formula & space group & method & remark & direct-transition absorption onset at α = 1 × 10⁴ cm⁻¹ [eV] & calculated offset of the absorption onset above the band gap [eV] & direct-transition absorption onset at α = 10 × 10⁴ cm⁻¹ [eV] & absorption coefficient at 589 nm from direct transitions [per μm] & limiting efficiency of a 0.5-micrometre-thick solar cell based on the direct absorption spectrum [%] \\
\hline
Mg$_2$SBr$_2$ & R-3m & r2SCAN+rVV10 shifted to the HSE06 gap & - & 5.25 & 0.22 & 5.61 & 0.00 & 0.0 \\
ZrTaVO6 & P42nm & r2SCAN+U shifted to the HSE06 gap & - & 3.10 & 0.10 & 4.92 & 0.00 & 2.3 \\
KGaCl$_4$ & Pnma & r2SCAN+rVV10 shifted to the HSE06 gap & - & 6.14 & 0.11 & 6.59 & 0.00 & 0.0 \\
C$_{10}$H$_8$Cl$_2$O$_3$ & Cc & r2SCAN+rVV10 shifted to the HSE06 gap & - & 4.06 & 0.34 & 4.08 & 0.00 & 0.0 \\
C$_{10}$H$_8$Br$_2$CdCl$_2$N$_2$ & P2$_1$/c & r2SCAN+rVV10 shifted to the HSE06 gap & - & 4.81 & 0.14 & 4.89 & 0.00 & 0.0 \\
Sn$_2$O(C$_4$O$_4$)·H$_2$O & C2/m & r2SCAN+rVV10 shifted to the HSE06 gap & - & 3.25 & 0.12 & 3.79 & 0.00 & 2.4 \\
Na$_3$PmTb$_2$Se$_6$ & C2/m & r2SCAN+rVV10 shifted to the HSE06 gap & 4f levels left out & 3.44 & 0.87 & 3.51 & 0.00 & 1.2 \\
CuMgP$_2$O$_7$ & P-1 & r2SCAN shifted to the HSE06 gap & - & 4.41 & 0.04 & 4.53 & 0.00 & 0.0 \\